crystal & space group & theory & result \\
\hline
tetragonal BaAg$_5$In & #119 & r²SCAN & imaginary dielectric function ε$_2$ (interband only) at 0.5 eV 91; imaginary dielectric function ε$_2$ (interband only) at 0.75 eV 63; imaginary dielectric function ε$_2$ (interband only) at 1 eV 35; imaginary dielectric function ε$_2$ (interband only) at 1.25 eV 31; imaginary dielectric function ε$_2$ (interband only) at 1.5 eV 31; imaginary dielectric function ε$_2$ (interband only) at 2 eV 11 \\
tetragonal Ca$_2$MgCu$_4$Ga$_3$ & #115 & r²SCAN & imaginary dielectric function ε$_2$ (interband only) at 3 eV 4.6; imaginary dielectric function ε$_2$ (interband only) at 5 eV 4.9 \\
tetragonal SrSn$_2$Sb & #123 & r²SCAN+rVV10 & imaginary dielectric function ε$_2$ (interband only) at 3 eV 7.0; imaginary dielectric function ε$_2$ (interband only) at 5 eV 5.1 \\
rhombohedral SrAgF$_6$ & #166 & r²SCAN & imaginary dielectric function ε$_2$ (interband only) at 0.5 eV 9.5; imaginary dielectric function ε$_2$ (interband only) at 0.75 eV 0.07; imaginary dielectric function ε$_2$ (interband only) at 1 eV 0.00; imaginary dielectric function ε$_2$ (interband only) at 1.25 eV 0.00; imaginary dielectric function ε$_2$ (interband only) at 1.5 eV 0.01; imaginary dielectric function ε$_2$ (interband only) at 2 eV 0.63 \\
rhombohedral Ni$_2$PtSi$_4$ & #166 & r²SCAN & imaginary dielectric function ε$_2$ (interband only) at 0.5 eV 36; imaginary dielectric function ε$_2$ (interband only) at 0.75 eV 14; imaginary dielectric function ε$_2$ (interband only) at 1 eV 8.9; imaginary dielectric function ε$_2$ (interband only) at 1.25 eV 14; imaginary dielectric function ε$_2$ (interband only) at 1.5 eV 20; imaginary dielectric function ε$_2$ (interband only) at 2 eV 13 \\
cubic Pd$_2$ZnIn & #225 & r²SCAN & imaginary dielectric function ε$_2$ (interband only) at 3 eV 5.8; imaginary dielectric function ε$_2$ (interband only) at 5 eV 6.8 \\
orthorhombic MgPd$_5$Au$_2$ & #55 & r²SCAN & imaginary dielectric function ε$_2$ (interband only) at 3 eV 11; imaginary dielectric function ε$_2$ (interband only) at 5 eV 4.9 \\
Sc4RuRh2Sn & R-3m & r²SCAN & imaginary dielectric function ε$_2$ (interband only) at 0.5 eV 100; imaginary dielectric function ε$_2$ (interband only) at 0.75 eV 64; imaginary dielectric function ε$_2$ (interband only) at 1 eV 34; imaginary dielectric function ε$_2$ (interband only) at 1.25 eV 19; imaginary dielectric function ε$_2$ (interband only) at 1.5 eV 13; imaginary dielectric function ε$_2$ (interband only) at 2 eV 9.3 \\